| crystal | space group | system | theory | remark | result |
|---|---|---|---|---|---|
| BaGeS4Si | P21/m | - | r2SCAN+rVV10 shifted to the HSE06 gap | - | index of refraction at 17° to the a-axis for a wavelength of 589 nm 2.36; refractive index at 35° from [001] at a wavelength of 589 nm 2.43; real part of the refractive index for E ∥ b at 589 nm 2.43 |
| Al3B2N3As2 | R3m | - | PET-MAD-S 1.6 (machine-learned potential) | - | average volume per atom 13 A^3/atom |
| film of cubic ZnS(100) on Sb2Se3(100) | - | - | r2SCAN+rVV10 | - | work of separation 0.32 J/m^2; shortest nearest-neighbor distance across the interface 2.49 Å; dipole-induced potential shift at the interface 0.79 eV |
| As3Ga4N | P-43m | conduction-band electrons | r2SCAN+SOC | The undoped crystal's own electrons and holes change the coefficient by 10 μV/K or more up to 10²⁰ per cm³ at 300 K, up to 10²⁰ at 600 K and up to 10²⁰ at 900 K, and the second set's often at heavier doping and lower temperature too. Those values, of which some even have their sign reversed, hang on the overlap, and on giving electrons and holes the same relaxation time. r2SCAN can close a real gap. HSE06 gives these bands no gap | thermoelectric power at 900 K and a carrier density of 1e+18 cm⁻³ 30 μV/K; thermoelectric power at 900 K and a carrier density of 1e+19 cm⁻³ 27 μV/K; thermoelectric power at 900 K and a carrier density of 1e+20 cm⁻³ -2 μV/K |
| Hg2S3Zn | Cmc21 | Hg_i | HSE06 hybrid DFT | further charges may be stable | (+1/+2) defect level above the top of the valence band 1.23 eV; (+1/+2) defect level below the bottom of the conduction band 0.02 eV; (0/+1) defect level above the top of the valence band 1.26 eV; (0/+1) defect level below the bottom of the conduction band 0.00 eV |
| Se2Sn | R-3m | - | r2SCAN+SOC | The undoped crystal's own electrons and holes change the coefficient by 10 μV/K or more up to 10¹⁹ per cm³ at 600 K and up to 10²⁰ at 900 K, and the second set's often at heavier doping and lower temperature too. Those values, of which some even have their sign reversed, hang on the gap, and on giving electrons and holes the same relaxation time. r2SCAN usually makes a gap too narrow. HSE06 gives these bands a gap of 0.95 eV | Seebeck coefficient Sa of the undoped material at 300 K -556 μV/K; Seebeck coefficient Sa of the undoped material at 600 K -277 μV/K; Seebeck coefficient Sa of the undoped material at 900 K -199 μV/K; c-axis Seebeck coefficient αc (undoped, T = 600 K) -24 μV/K; c-axis Seebeck coefficient αc (undoped, T = 900 K) -26 μV/K |
| Ag3Al3Co2 | P4/mmm | - | HSE06 hybrid DFT | - | net spin moment 0.4 μB/atom |
| CaIrZnAl | Amm2 | - | r2SCAN meta-GGA | - | CIE L* 80; redness (a*) -2; CIE b* 3; chroma C* 4 |
| AlPtRhTi | I-4m2 | - | HSE06 hybrid DFT | - | bulk modulus 220 GPa |
| ScGaAl2N4 | Pmm2 | - | GAM | - | average volume per atom 12 A^3/atom |
| Cu2O4Zn | P2/c | - | r2SCAN meta-GGA | - | average volume per atom 11 A^3/atom |
| Ca3Mn2O7 | I4/mmm | - | r2SCAN+U | without LO-TO splitting | highest-frequency Γ mode without LO–TO splitting 726 cm^-1 |